- monoclinic LiErP4O12 in C2/c, monoclinic: r²SCAN isochoric heat capacity (50 K) 41 J/(mol K), isochoric heat capacity (100 K) 108 J/(mol K), isochoric heat capacity (200 K) 212 J/(mol K), isochoric heat capacity (298 K) 279 J/(mol K), isochoric heat capacity (600 K) 380 J/(mol K), isochoric heat capacity (1000 K) 419 J/(mol K)
- defect chalcopyrite CdAl2S4: r²SCAN vibrational entropy (50 K) 21.0 J/(mol K), vibrational entropy (100 K) 59.5 J/(mol K), vibrational entropy (200 K) 131.6 J/(mol K), vibrational entropy (298 K) 187.6 J/(mol K), vibrational entropy (600 K) 299.6 J/(mol K), vibrational entropy (1000 K) 386.4 J/(mol K)
- orthorhombic PtGe2 in Pnnm, orthorhombic: r²SCAN vibrational entropy (50 K) 12.0 J/(mol K), vibrational entropy (100 K) 38.4 J/(mol K), vibrational entropy (200 K) 79.8 J/(mol K), vibrational entropy (298 K) 107.7 J/(mol K), vibrational entropy (600 K) 158.4 J/(mol K), vibrational entropy (1000 K) 196.5 J/(mol K)
- tetragonal Rb2KPu2O7 in I4/mmm, tetragonal: r²SCAN energy above hull 51 meV/atom, cohesive energy 4.95 eV/atom, states at Fermi level 0.25 per eV per atom, unenhanced Sommerfeld coefficient 7.2 mJ/(mol K²), density 6.53 g/cm³, formation energy with spin-orbit coupling -2.623 eV/atom
- SrAuIn in Pnma: r²SCAN energy above hull 0.0 meV/atom, cohesive energy 3.28 eV/atom, states at Fermi level 0.40 per eV per atom, unenhanced Sommerfeld coefficient 2.79 mJ/(mol K²), density 8.41 g/cm³, formation energy with spin-orbit coupling -0.757 eV/atom
- orthorhombic MnMoPtNi in Pmmm, orthorhombic, on the lattice of VMoPtNi: PBEsol+DMFT electronic heat capacity coefficient γ 41.48 mJ/(mol K²)
- melt-quenched amorphous Se0.52Sb0.4Te0.08: r2SCAN+rVV10 (remark: a learned potential made the glass) vibrational entropy at 300 K 5.52 k_B per atom, zero-point energy 21.0 meV/atom
- orthorhombic RbMnThS3 in Cmcm, orthorhombic: r2SCAN+rVV10 energy above hull 63 meV/atom, cohesive energy 5.01 eV/atom, states at Fermi level 0.20 per eV per atom, unenhanced Sommerfeld coefficient 2.82 mJ/(mol K²), density 4.90 g/cm³, formation energy with spin-orbit coupling -1.692 eV/atom
- PdIn in Pm-3m: PET-OMAD-S (machine-learned potential) mean linear thermal expansion coefficient at 300 K 17.67 10⁻⁶/K, mean Grüneisen parameter at 300 K 2.844, heat capacity at constant pressure at 300 K 50.84 J/(mol K), entropy at 298.15 K 86.98 J/(mol K)
- trigonal Ga3As2Sb in P3m1, trigonal: GGA-PBEsol lowest optical phonon at the zone centre (negative if imaginary) 41.74 cm⁻¹, mean linear thermal expansion coefficient at 300 K 6.359 10⁻⁶/K, thermal expansion coefficient across the c axis at 300 K 6.450 10⁻⁶/K, thermal expansion coefficient along the c axis at 300 K 6.175 10⁻⁶/K, mean Grüneisen parameter at 300 K 0.738, heat capacity at constant pressure at 300 K 141.54 J/(mol K)
- orthorhombic Rb2S5 in P212121, orthorhombic: r2SCAN+rVV10 vibrational entropy (50 K) 49.0 J/(mol K), vibrational entropy (100 K) 114.8 J/(mol K), vibrational entropy (200 K) 205.8 J/(mol K), vibrational entropy (298 K) 267.4 J/(mol K), vibrational entropy (600 K) 382.9 J/(mol K), vibrational entropy (1000 K) 471.1 J/(mol K)
- cubic Ca5Pd6Ge6 in Im-3m, cubic: r²SCAN energy above hull 0.0 meV/atom, cohesive energy 4.25 eV/atom, states at Fermi level 0.30 per eV per atom, unenhanced Sommerfeld coefficient 12.1 mJ/(mol K²), density 6.26 g/cm³
- orthorhombic GaAl5Sb6 in C222, orthorhombic: GGA-PBEsol lowest optical phonon at the zone centre (negative if imaginary) 55.15 cm⁻¹, mean linear thermal expansion coefficient at 300 K 4.239 10⁻⁶/K, mean Grüneisen parameter at 300 K 0.522, heat capacity at constant pressure at 300 K 275.9 J/(mol K), entropy at 298.15 K 409.6 J/(mol K)
- orthorhombic ordered Sn0.25Ge0.75O2 in Cmmm, orthorhombic: r²SCAN lowest optical phonon at the zone centre (negative if imaginary) 147.7 cm⁻¹, mean linear thermal expansion coefficient at 300 K 4.658 10⁻⁶/K, mean Grüneisen parameter at 300 K 1.132, heat capacity at constant pressure at 300 K 52.29 J/(mol K), entropy at 298.15 K 43.05 J/(mol K)
- tetragonal BaGaAlS4 in P4/nbm, tetragonal: r2SCAN+rVV10 isochoric heat capacity (50 K) 42.7 J/(mol K), isochoric heat capacity (100 K) 88.2 J/(mol K), isochoric heat capacity (200 K) 136.5 J/(mol K), isochoric heat capacity (298 K) 154.7 J/(mol K), isochoric heat capacity (600 K) 168.7 J/(mol K), isochoric heat capacity (1000 K) 172.2 J/(mol K)
- triclinic BaV2O2F8 in P-1, triclinic: a learned potential, harmonic, at constant volume, without any electrons' part, on a structure that the potential relaxed and DFT didn't harmonic heat capacity at 298 K by a learned potential 259 J/(mol K)
- ScTiZn2 in P4/mmm: r²SCAN energy above hull 29 meV/atom, cohesive energy 3.22 eV/atom, states at Fermi level 0.46 per eV per atom, unenhanced Sommerfeld coefficient 4.40 mJ/(mol K²), density 5.50 g/cm³
- orthorhombic La2Ni2Ga3Sn in Cmmm, orthorhombic: r²SCAN energy above hull 37 meV/atom, cohesive energy 4.27 eV/atom, states at Fermi level 0.58 per eV per atom, unenhanced Sommerfeld coefficient 11.04 mJ/(mol K²), density 7.26 g/cm³, formation energy with spin-orbit coupling -0.654 eV/atom
- Sr2RuRhGe2 in P-4m2: r²SCAN energy above hull 3 meV/atom, cohesive energy 4.50 eV/atom, states at Fermi level 0.55 per eV per atom, unenhanced Sommerfeld coefficient 7.80 mJ/(mol K²), density 6.28 g/cm³
- Sc4TiAs5, (100) film, about 8 Å thick ({310} on the underlying cubic axes): PBEsol+DMFT electronic heat capacity coefficient γ 9.38 mJ/(mol K²)
- orthorhombic TaNb2 in Cmmm, orthorhombic: r²SCAN energy above hull 5 meV/atom, cohesive energy 6.94 eV/atom, states at Fermi level 1.34 per eV per atom, unenhanced Sommerfeld coefficient 9.51 mJ/(mol K²), density 11.26 g/cm³, formation energy with spin-orbit coupling 0.001 eV/atom
- cubic YbPdH3 in Pm-3m, cubic: r²SCAN vibrational entropy (50 K) 15.5 J/(mol K), vibrational entropy (100 K) 40.0 J/(mol K), vibrational entropy (200 K) 75.5 J/(mol K), vibrational entropy (298 K) 102.5 J/(mol K), vibrational entropy (600 K) 166.5 J/(mol K), vibrational entropy (1000 K) 223.0 J/(mol K)
- ScTi2Zn6 in P6/mmm: r²SCAN energy above hull 47 meV/atom, cohesive energy 2.75 eV/atom, states at Fermi level 0.53 per eV per atom, unenhanced Sommerfeld coefficient 11.25 mJ/(mol K²), density 6.29 g/cm³
- tetragonal Ba3GaO4F in I4/mcm, tetragonal: r²SCAN vibrational entropy (50 K) 33.3 J/(mol K), vibrational entropy (100 K) 95.4 J/(mol K), vibrational entropy (200 K) 198.0 J/(mol K), vibrational entropy (298 K) 271.8 J/(mol K), vibrational entropy (600 K) 416.7 J/(mol K), vibrational entropy (1000 K) 528.3 J/(mol K)